Calculated properties

crystal & space group & system & method & result \\
\hline
cubic Ti$_{3}$TaO & Pm-3m, no. 221 & - & vdW-DF-cx & min. optical phonon freq. at Γ (imag. as negative) 181.3 cm^-1 \\
Ag2O3 & Fdd2 & +3% uniaxial strain along [001], other dimensions held & HSE06 & min. optical phonon freq. at Γ (imag. as negative) 115.8 cm^-1 \\
cubic ZrAuCuAl & F-43m, no. 216 & on the lattice of ZrNiCuAl & SOGGA11 & min. optical phonon freq. at Γ (imag. as negative) 123.4 cm^-1 \\
tetragonal K$_{4}$H$_{3}$F & I4/mmm, no. 139 & at 1.5 GPa & r²SCAN+D3(BJ) & min. optical phonon freq. at Γ (imag. as negative) 84.18 cm^-1; ⟨ε$_{∞}$⟩ 2.462; direction-averaged n(0) 1.569; birefringence n$_{∥}$ − n$_{⊥}$ relative to the optic axis -0.003 \\